DFT results

At the rigid-ion Morse (force field) level, Mg3ScAlSiO8 (Cm, #8) shows a cell volume V of 296.6 Å³ and a number of atoms in the cell of 28.